Calculations on Pt₂Si on Si(100), with Mg segregated at the interface with r2SCAN meta-GGA yield an interfacial energy of 0.44 J/m^2.
Calculations on LaB₆ on ZnO(101̄0) with r2SCAN meta-GGA yield an interfacial energy of -0.72 J/m^2.
Calculations on CoGa₃ on 6H-SiC(0001) with r2SCAN meta-GGA yield an interfacial energy of 1.76 J/m^2.
Calculations on PdSi on Si(110), with Al segregated at the interface with r2SCAN meta-GGA yield an interfacial energy of 0.79 J/m^2.
With r2SCAN meta-GGA, we obtain for Ta₅Si₃ on AlSb(001) an interfacial energy of 1.39 J/m^2.
Calculations on RuB₂ on Ge(111) with r2SCAN meta-GGA yield an interfacial energy of 1.46 J/m^2.
Calculations on ScAs on GaN(0001) with r2SCAN meta-GGA yield an interfacial energy of 0.02 J/m^2.
Calculations on TiSb on GaN(0001̄) with r2SCAN meta-GGA yield an interfacial energy of 0.40 J/m^2.